r2SCAN+rVV10 run on Ba2MgPt [R3m, rhombohedral] finished: modulus of elasticity in shear = 5.1 GPa, Young's modulus (Y) = 14.0 GPa, lateral contraction ratio ν = 0.37, mass density = 5.25 g/cc, modulus of hydrostatic compression = 16.8 GPa, universal anisotropy index A^U = 2.4
r2SCAN+rVV10 run on Mg4CoNi2C5 [P-1, triclinic] finished: modulus of elasticity in shear = 39 GPa, Young's modulus (Y) = 102 GPa
DFT-r2SCAN run on ErAu [Pm-3m] finished: modulus of elasticity in shear = 37.2 GPa, Young's modulus (Y) = 99.7 GPa, lateral contraction ratio ν = 0.34, mass density = 13.7 g/cc, modulus of hydrostatic compression = 103 GPa, universal anisotropy index A^U = 0.01
r2SCAN+U run on spinel cadmium chromite [Fd-3m, cubic] finished: modulus of elasticity in shear = 60 GPa, Young's modulus (Y) = 161 GPa
r2SCAN+U run on alpha-copper niobate finished: modulus of elasticity in shear = 59 GPa, Young's modulus (Y) = 152 GPa
DFT-r2SCAN run on Ti4NbC3N2 [R-3m, rhombohedral] finished: modulus of elasticity in shear = 207 GPa, Young's modulus (Y) = 500 GPa, lateral contraction ratio ν = 0.21, mass density = 5.72 g/cc, modulus of hydrostatic compression = 285 GPa, universal anisotropy index A^U = 0.01
DFT-r2SCAN run on CaYSe2 [P4/mmm, tetragonal] finished: modulus of elasticity in shear = 43.2 GPa, Young's modulus (Y) = 107 GPa, lateral contraction ratio ν = 0.24, mass density = 4.83 g/cc, modulus of hydrostatic compression = 68.2 GPa, universal anisotropy index A^U = 1.0
r2SCAN+rVV10 run on C8H2Cu2O6 [R-3, rhombohedral] finished: modulus of elasticity in shear = 7.8 GPa, Young's modulus (Y) = 20.7 GPa, lateral contraction ratio ν = 0.33, mass density = 1.34 g/cc, modulus of hydrostatic compression = 20.3 GPa, universal anisotropy index A^U = 5.7